Computed values

* CsP2 (space group Cmcm): r2SCAN+rVV10 net moment 0.00 μB/formula unit
* CoTeMoO6 (space group P21212): TASK (remark: not the ground state) net moment 3.00 μB/formula unit
* Hf$_{4}$MnFe$_{3}$ (space group P4/mmm): optPBE-vdW net moment 0.22 μB/formula unit
* SrMn2UO6 (space group Fm-3m): r2SCAN+U net moment 0.00 μB/formula unit
* Ca$_{2}$RuPtO$_{6}$ (space group C2/m): LDA (VWN) (remark: other calculations of this phase find no net moment) net moment 1.44 μB/formula unit
* Zr$_{2}$CoPTe (space group P6$_{3}$/mmc): DFT-r2SCAN net moment 0.00 μB/formula unit
* Cu$_{8}$Al$_{15}$VO$_{32}$ (space group C2/m): r2SCAN+U (remark: the magnetic order is undecided) net moment 2.00 μB/formula unit
* Pb2TeSe (space group R-3m): r2SCAN+rVV10 net moment 0.00 μB/formula unit